crystal	space group	method	λ_dip (reflectance) [nm]	reflectivity at the bottom of the spectral dip [%]
tetragonal Ba₄NTe₂	I4/mmm	r2SCAN+rVV10	700	8
Mg2BiN	R-3m	r2SCAN meta-GGA	550	23
monoclinic TiTa₂Nb₃	C2/m	r2SCAN meta-GGA	560	46
hexagonal Y₃Pt₂AgIn₃	P-62m	r2SCAN meta-GGA	440	46
hexagonal Y₃RhPd₂In₃	P-62m	r2SCAN meta-GGA	560	43
trigonal HfTiCSe	P-3m1	r2SCAN meta-GGA	440	31
monoclinic H₂ICl₂	C2/c	r2SCAN+rVV10	590	4
Y5IrAu4	P4/mmm	r2SCAN meta-GGA	440	31
orthorhombic CsTl₂Bi	Pmmn	r2SCAN+rVV10	660	45
orthorhombic CaMg₆Ga₆	Immm	r2SCAN meta-GGA	480	73
cubic FeZn₇	Fm-3m	r2SCAN meta-GGA	540	60
tetragonal ScIr₄Zn₈	I4/mmm	r2SCAN meta-GGA	540	36
orthorhombic Ca₄PtSn₃	Pmm2	r2SCAN meta-GGA	440	38
monoclinic ZrTe₃	P2₁/m	r2SCAN+rVV10	480	34
La6In2ON	Fm-3m	r2SCAN+rVV10	520	51
cubic Ti₃AgC	Pm-3m	r2SCAN meta-GGA	470	48
B33 TiNi	Cmcm	r2SCAN meta-GGA	490	49
tetragonal LaRu₂Ge₂	I4/mmm	r2SCAN meta-GGA	410	40
tetragonal Pd₁₂PtSb₃	P4/mmm	r2SCAN meta-GGA	660	62
tetragonal ZrTaC₂	P4/mmm	r2SCAN meta-GGA	590	25
cubic SrPtAl	P2₁3	r2SCAN meta-GGA	410	40
tetragonal RuRh₉Pt₂	P4/mmm	r2SCAN meta-GGA	400	74
rhombohedral Ga₂Hf₅N₃	R-3m	r2SCAN meta-GGA	690	54